epsilon1-copper germanide was studied in DFT-PBEsol, where its cell volume (Z = 2) equals 97.77 Å³ and its volume per atom equals 12.22 Å³.
In3Ga2As5 (Imm2) was studied in DFT-PBEsol, where its unit cell volume equals 517.4 Å³ and its number of atoms in the cell equals 20.
CsBi2ClF6 (Amm2) was studied in r2SCAN+rVV10, where its volume of the unit cell (Z = 2) equals 363.2 Å³.
Within DFT-PBE, B7O9F3 (C2) is found to have a cell volume V (Z = 2) of 1066 Å³ and a volume per atom of 28.06 Å³.
NbRhCoAl (P4mm) was studied in MACE-MPA-0 (machine-learned potential), where its volume of the unit cell (Z = 1) equals 55.99 Å³.
RbFeCl3 (Pm-3m) was studied in PET-OMat-S (machine-learned potential), where its unit cell volume (Z = 1) equals 125.1 Å³.
Within DFT (r2SCAN), Ni2GaS3 (Cm) is found to have a unit cell volume of 393.8 Å³, a number of formula units Z of 4 and a volume per atom of 16.41 Å³.
Within LAK, lead germanate (Pb5Ge3O11) (P3) is found to have a unit-cell volume of 1025 Å³ and a number of formula units Z of 3.
M′-neodymium tantalate was studied in PET-OMat-S (machine-learned potential), where its unit cell volume (12 atoms) equals 162.3 Å³ and its volume per atom equals 13.52 Å³.
rhombohedral barium titanate was studied in MS-B86bl, where its unit cell volume (hexagonal axes) equals 198.3 Å³ and its number of atoms in the cell equals 15.
Within DFT (r2SCAN), BaIrAlO6 (P-31c) is found to have a unit cell volume (18 atoms) of 256.4 Å³.
Within SevenNet-0 (machine-learned potential), BaSr2Sc4O9 (R-3m) is found to have a unit cell volume (hexagonal axes) of 692.3 Å³ and a number of atoms in the cell of 48.
Within DFT (r2SCAN), cubic magnesium germanide is found to have a cell volume (Z = 4) of 258.1 Å³.
MgY2F8 (C2/m) was studied in hybrid DFT (HSE06), where its cell volume V equals 287.1 Å³, its number of formula units Z equals 2 and its volume per atom equals 13.05 Å³.
CoNi5Pt6 (Immm) was studied in DFT (r2SCAN), where its unit-cell volume equals 316.3 Å³, its number of formula units Z equals 2 and its volume per atom equals 13.18 Å³.
Mn6GeSi (C2/m) was studied in DFT (r2SCAN), where its cell volume V equals 214.9 Å³, its number of atoms in the cell equals 16 and its volume per atom equals 13.43 Å³.
Within DFT (r2SCAN), Be16Al2Si2C11 (P-3m1) is found to have a conventional cell volume of 241.5 Å³ and a number of atoms in the cell of 31.
Within DFT (r2SCAN), CoPt (Pmma) (remark: not the ground state) is found to have a unit cell volume (4 atoms) of 53.76 Å³.
PtAuIn2 (P-3m1) was studied in hybrid DFT (HSE06), where its volume of the conventional unit cell equals 85.70 Å³ and its number of formula units Z equals 1.
YIrGa (Pnma) was studied in DFT (r2SCAN), where its conventional cell volume equals 227.4 Å³, its number of atoms in the cell equals 12 and its volume per atom equals 18.95 Å³.
Within r2SCAN+U, Ca2MoO4F (C2/m) is found to have a volume of the conventional unit cell (16 atoms) of 190.7 Å³.
SrSiO3 (Pm-3m) was studied in DFT (r2SCAN), where its cell volume V equals 48.94 Å³ and its number of atoms in the cell equals 5.
Within DFT-PBEsol, CaMgS2 (P4/mmm) is found to have a conventional cell volume (4 atoms) of 80.56 Å³.
Ta2NbIr (Fm-3m) was studied in DFT (r2SCAN), where its unit cell volume (16 atoms) equals 266.2 Å³ and its volume per atom equals 16.64 Å³.
Sc4Se3O4 (Amm2) was studied in DFT-PBEsol, where its unit cell volume equals 329.1 Å³ and its number of atoms in the cell equals 22.
Sr2Sc2O5 (Cmcm) was studied in DFT (r2SCAN), where its cell volume (36 atoms) equals 495.0 Å³.
Na2MgSe2 (Pbcn) was studied in r2SCAN+rVV10, where its volume of the conventional unit cell (Z = 4) equals 509.0 Å³.
Within r2SCAN+D3(BJ), CS2 (Cmce) is found to have a conventional cell volume of 309.1 Å³ and a number of atoms in the cell of 12.
MgRh6As4 (P-6m2) was studied in DFT (r2SCAN), where its unit cell volume (11 atoms) equals 166.7 Å³.
Within DFT (LDA), Ti3C2N (I4/mmm) is found to have a unit cell volume (Z = 2) of 114.5 Å³.
Within r2SCAN+U+rVV10, C6H12CuN6O10 (P-1) is found to have a cell volume of 311.2 Å³ and a number of formula units Z of 1.
VWC2 (P-6m2) was studied in DFT (r2SCAN), where its unit cell volume (16 atoms) equals 155.8 Å³ and its volume per atom equals 9.740 Å³.